{"formula": "Ca2Fe4B4ON", "sg": "Cmmm", "xc": "PBEsol+DMFT", "electronic specific heat coefficient [mJ/(mol K²)]": 60.41}
{"formula": "VCo3B2", "sg": "P6/mmm", "xc": "PBEsol+DMFT", "electronic specific heat coefficient [mJ/(mol K²)]": 18.972}
{"formula": "PdNiCo₄Sc₆", "sg": "No. 139", "xc": "PBEsol+DMFT", "electronic specific heat coefficient [mJ/(mol K²)]": 38.22}
{"formula": "CoPt2", "sg": "Immm", "case": "on the lattice of RhPt2", "xc": "PBEsol+DMFT", "electronic specific heat coefficient [mJ/(mol K²)]": 54.54}
{"formula": "SrNi2Si2", "sg": "I4/mmm", "xc": "PBEsol+DMFT", "electronic specific heat coefficient [mJ/(mol K²)]": 7.775}
{"formula": "Fe₃Si₄(001)", "sg": "No. 12", "case": "4.4 Å thick", "xc": "PBEsol+DMFT", "electronic specific heat coefficient [mJ/(mol K²)]": 65.247}
{"formula": "V2W3Sn", "sg": "Cmmm", "xc": "PBEsol+DMFT", "electronic specific heat coefficient [mJ/(mol K²)]": 9.570}
{"formula": "cubic perovskite samarium nickel oxide (SmNiO3)", "xc": "PBEsol+DMFT", "electronic specific heat coefficient [mJ/(mol K²)]": 6.750}
{"formula": "Nb₄N₅", "sg": "No. 87", "xc": "PBEsol+DMFT", "electronic specific heat coefficient [mJ/(mol K²)]": 4.428}
{"formula": "Ti4SiC2S", "sg": "P-6m2", "case": "(11-20) surface, 4.6 Å film", "xc": "PBEsol+DMFT", "electronic specific heat coefficient [mJ/(mol K²)]": 8.560}
{"formula": "Ru₂TaGe", "sg": "No. 225", "xc": "PBEsol+DMFT", "electronic specific heat coefficient [mJ/(mol K²)]": 13.540}
{"formula": "VMoN", "sg": "P4/nmm", "xc": "PBEsol+DMFT", "electronic specific heat coefficient [mJ/(mol K²)]": 5.214}
{"formula": "NbHf₃CN₃", "sg": "No. 221", "xc": "PBEsol+DMFT", "electronic specific heat coefficient [mJ/(mol K²)]": 6.872}
{"formula": "AuRuZr₄", "sg": "No. 123", "xc": "PBEsol+DMFT", "electronic specific heat coefficient [mJ/(mol K²)]": 8.016}
{"formula": "InHfTi", "sg": "No. 129", "xc": "PBEsol+DMFT", "electronic specific heat coefficient [mJ/(mol K²)]": 7.560}
{"formula": "PdNiRh₄La₂B₂", "sg": "No. 139", "xc": "PBEsol+DMFT", "electronic specific heat coefficient [mJ/(mol K²)]": 2.40}